According to r2SCAN+rVV10, Ba3Pt2Zn2As4 in P-3m1 has a bulk modulus B of 71 GPa.
At the r2SCAN level, Gd2NH in R-3m shows a maximum local magnetic moment of 7.12 μB, a μ_0M_s of 0.06 T, an absolute value of the spin polarization at E_F of 16 % and an energy change from FM to the most stable non-FM ordering of -12 meV per magnetic atom.